Formula & Space group & Case & Theory & Lattice thermal conductivity along c at 300 K by the Boltzmann equation in r2SCAN [W/(m K)] & observed \\
\hline
Mg5Sn3(CN2)2N6 & R-3m & temperature: 300 & r2SCAN & 5.98 & - \\
CaV6O16 & Pm & temperature: 300 & r2SCAN & 1.74 & - \\
Cd2In6Sn2AsP9 & P2 & temperature: 300 & r²SCAN+rVV10 & 22.17 & - \\
MgAlPS & R3m & temperature: 300 & r2SCAN & 32.12 & - \\
Be$_2$SiO$_4$ (beryllium orthosilicate) & I-4, no. 82 & temperature: 300 & r2SCAN & 78.05 & - \\
CsGeTe$_2$ & P2$_1$/c, no. 14 & temperature: 300 & r²SCAN+rVV10 & 0.59 & - \\
Pb$_7$Bi$_4$Te$_{11}$Se$_2$ & P-1, no. 2 & temperature: 300 & r²SCAN+rVV10 & 0.60 & - \\
KLa$_2$Ga$_3$GeAs$_4$O$_2$ & P2$_1$/m, no. 11 & temperature: 300 & r2SCAN & 2.43 & - \\
CaLaMgTaO$_6$ & P2$_1$, no. 4 & temperature: 300 & r2SCAN & 3.46 & - \\
GaAlO$_3$ & R-3, no. 148 & temperature: 300 & r2SCAN & 17.56 & - \\
zircon (ZrSiO$_4$) & - & temperature: 300, grain: 20 & r2SCAN & 24.15 & thermal conductivity = 4.8 W/(m K) (zircon, along c, 298 K) \\
Sr$_4$Ag$_2$HgCd$_3$V$_6$O$_{24}$ & C2/c, no. 15 & temperature: 300 & r2SCAN & 0.88 & - \\